[r²SCAN+rVV10] PtBi2 (space group Pnnm): DOS at E_F with SOC = 0.42 per eV per atom
[r2SCAN meta-GGA] platinum silver germanide Pt5AgGe (space group #123): DOS at E_F with SOC = 0.63 per eV per atom
[r2SCAN meta-GGA] intermetallic La2Ir3AuGa4 (space group #115): DOS at E_F with SOC = 0.67 per eV per atom
[r2SCAN meta-GGA] intermetallic Sc3HfIr4 (space group #139): DOS at E_F with SOC = 0.54 per eV per atom, cohesive energy with SOC = 6.53 eV per atom
[r²SCAN+rVV10] lanthanum nickel beryllium iodide La2NiBeI (space group #187): DOS at E_F with SOC = 0.52 per eV per atom
[r²SCAN+rVV10] Ti2CTe2 (space group #164): DOS at E_F with SOC = 0.85 per eV per atom
[r2SCAN meta-GGA] intermetallic ZrIr2Zn (space group #123): DOS at E_F with SOC = 0.40 per eV per atom, cohesive energy with SOC = 5.64 eV per atom
[r²SCAN+rVV10] Ag2BiGeS4 (space group #31): DOS at E_F with SOC = 0.20 per eV per atom